Ag2 Cu1 F6 Pd1 (P2_1/c); r2SCAN+U; net magnetic moment 0.00 μB per atom
La1 Mn1 O6 Sb1 (P312), -2% biaxial strain parallel to (10-10); HSE06; net magnetic moment 0.33 μB per atom